Formula & Symmetry & Method & B$_0$ [GPa] \\
\hline
Ba$_3$Ir$_4$Sn$_4$ & I-43m & r²SCAN & 93 \\
Sr$_2$Al$_3$Ge & P-6m2 & r²SCAN & 46 \\
Mn$_8$Si$_2$B$_3$ & Pmmn & r²SCAN & 153 \\
CoPt$_2$ & I4/mmm & r²SCAN & 239 \\
LaYInGa & P4mm & MACE-MPA-0 (machine-learned potential) & 54 \\
BaAs2O6 & P-31m & r²SCAN & 120 \\
Ba$_4$OBr$_6$ & P6$_3$mc & r2SCAN+rVV10 & 31 \\
Ca4AuGa3 & Pmm2 & r²SCAN & 42 \\